{"compound": "Tm4Ni13C4", "space_group": "Cmmm", "method": "r2SCAN", "interband ε2 (0.5 eV)": 72, "interband ε2 (0.75 eV)": 49, "interband ε2 (1 eV)": 34, "interband ε2 (1.25 eV)": 27, "interband ε2 (1.5 eV)": 23, "interband ε2 (2 eV)": 19}
{"compound": "ScNi2In", "space_group": "Fm-3m", "system": "(100) surface, ending in half a plane of Ni over ScIn", "method": "r2SCAN", "surface energy [J/m²]": 1.90}
{"compound": "Mg2ZnC3N6", "space_group": "C2/m", "system": "at 16 GPa", "method": "AM05", "calculated smallest direct gap [eV]": 3.481}
{"compound": "BaSrSnSe4", "space_group": "Ama2", "method": "r2SCAN", "powder d [pm/V]": 18.9, "largest d with pump and harmonic polarised alike [pm/V]": 28.5, "Miller ratio [pm/V]": 0.218}
{"compound": "InSe3", "space_group": "P1, #1", "method": "HSE06 + SOC", "undoped conductivity over relaxation time (best conducting, 900 K) [×10¹⁸ per Ω m s]": 0.0037, "undoped conductivity over relaxation time (second, 900 K) [×10¹⁸ per Ω m s]": 0.0010, "undoped conductivity over relaxation time (third, 900 K) [×10¹⁸ per Ω m s]": 0.00086}
{"compound": "amorphous niobium-oxygen (28.6 at.% Nb and 71.4 at.% O)", "system": "silver atom occupying a niobium site (Ag(Nb)), mean across sites", "method": "HSE06", "remark": "this method missed its lab check; a learned potential made the glass; only 3 of 6 sites gave a value", "vertical level above valence band (charge -2 to -1) [eV]": 1.02, "vertical level below conduction band (charge -2 to -1) [eV]": 3.27, "vertical level above valence band (charge -2 to -3) [eV]": 3.18, "vertical level below conduction band (charge -2 to -3) [eV]": 1.15}
{"compound": "4H-SiC", "space_group": "P63mc, #186", "system": "vacancy–chlorine complex (v(C)–Cl(C))", "method": "HSE06", "remark": "Cl_C–v_C(-1) has rearranged away from the named sites; shallow levels aren't counted", "lowest stable charge [e]": -1}
{"compound": "WMn4Al3", "space_group": "P4/mmm, #123", "method": "r2SCAN", "states at the Fermi level [per eV per atom]": 0.32}
{"compound": "Ca2PtAuAl4", "space_group": "Amm2", "method": "r2SCAN", "resistivity times mean free path along worst axis [×10⁻¹⁶ Ω m²]": 18.4}
{"compound": "ordered BaZn0.5Cd0.5", "space_group": "P4/mmm, #123", "system": "using the Ba2ZnIn cell parameters", "method": "mBEEF", "density of states within about 0.2 eV of the Fermi level [states/eV per atom]": 0.785, "mean Fermi velocity [10⁵ m/s]": 5.202}
{"compound": "monoclinic Pt5Se4(001)/trigonal silicon nitride (10-10) stack", "method": "r²SCAN+rVV10", "shortest distance across [Å]": 1.99, "interface dipole [eV]": -0.198}
{"compound": "Sr2ZrO2S2", "space_group": "I4/mmm, #139", "method": "SevenNet-0 (machine-learned potential)", "remark": "without LO-TO splitting", "highest zone-center phonon frequency [cm⁻¹]": 418}
{"compound": "Sr4Ir6O19", "space_group": "I23, #197", "method": "HSE06", "sizes of the largest moments within atomic spheres (Ir) [μB]": 0.78, "sizes of the largest moments within atomic spheres (O) [μB]": 0.13}
{"compound": "Hf3Ru3SiP2", "space_group": "P-62m", "method": "r2SCAN", "mean interband ε2 from 800 to 2500 nm": 22}
{"compound": "C14H16N10O8S2", "space_group": "P-1, #2", "method": "r²SCAN+rVV10", "hole mass (at 17° from the normal to the ab plane) [m_e]": 20, "hole mass (at 15° from the normal to the bc plane) [m_e]": 25}
{"compound": "CoPdGe2", "space_group": "Pmc21, #26", "method": "r2SCAN", "electrons per atom (filled shells, Co 3d)": 8.0, "band centre from the Fermi level (filled shells, Co 3d) [eV]": -2.02, "electrons per atom (filled shells, Pd 4d)": 9.2, "band centre from the Fermi level (filled shells, Pd 4d) [eV]": -3.93, "electrons per atom (filled shells, Ge 4s)": 1.5, "band centre from the Fermi level (filled shells, Ge 4s) [eV]": -8.98}
{"compound": "Fe5Pt2", "space_group": "I4/mmm, #139", "method": "r2SCAN", "volume [Å³ per atom]": 12.9}
{"compound": "FrAuI2Cl", "space_group": "I4/mmm, #139", "method": "r²SCAN+rVV10", "field gradient Vzz (Fr) [×10²¹ V/m²]": -2.18, "field gradient's asymmetry (Fr)": 0.00, "field gradient Vzz (I) [×10²¹ V/m²]": 83.2, "field gradient's asymmetry (I)": 0.05, "quadrupole coupling size (I) [MHz]": 1384, "highest NQR line (I) [MHz]": 415}
{"compound": "HfAg", "space_group": "P4/nmm, #129", "method": "r2SCAN", "unscreened plasma energy of free electrons [eV]": 4.40, "least unscreened plasma energy over polarisations [eV]": 3.81, "lowest plasmon [eV]": 11.94, "sunlight absorbed by an opaque piece [%]": 46, "daylight through a 10 nm film [%]": 18, "width of hyperbolic range [eV]": 0.00}
{"compound": "Mg2Ag2Al", "space_group": "Immm, #71", "method": "r2SCAN", "colour CIELAB (L*)": 83, "colour CIELAB (a*)": 0.00, "colour CIELAB (b*)": -8, "colour CIELAB (C*)": 8}
{"compound": "K2(HCO3)F·H2O", "space_group": "P21/m, #11", "method": "r2SCAN", "elastic constant (C46) [GPa]": 1.5}
{"compound": "ScNb2B6", "space_group": "P6/mmm, #191", "method": "r²SCAN+rVV10", "bulk modulus [GPa]": 268}
{"compound": "ZnVO(PO4)", "space_group": "C2/c", "method": "HSE06", "sizes of the largest moments within atomic spheres (V) [μB]": 1.51}
{"compound": "Li3Bi2NpSe6", "space_group": "C2/m, #12", "method": "HSE06", "calculated band gap [eV]": 2.21}